Within r²SCAN, SnGa2MgO6 (space group R3) is found to have a volume of the conventional unit cell (hexagonal axes, Z = 3) of 312.1 Å³ and a volume per atom of 10.40 Å³. Within r²SCAN, FeTaP (space group Pnma) is found to have a volume of the conventional unit cell (Z = 4) of 149.2 Å³ and a volume per atom of 12.43 Å³.